Calculated properties

At the HSE level, a C interstitial defect in yttrium-oxygen glass (40 at.% Y and 60 at.% O) (⟨…⟩ over sites) (remark: this method missed its lab check; a learned potential made the glass) shows a vertical level above valence band (charge +1 to +2) of 2.25 eV, a vertical level below conduction band (charge +1 to +2) of 2.91 eV, a vertical level above valence band (charge 0 to +1) of 1.66 eV, a vertical level below conduction band (charge 0 to +1) of 3.50 eV, a vertical level above valence band (charge 0 to -1) of 4.58 eV and a vertical level below conduction band (charge 0 to -1) of 0.59 eV.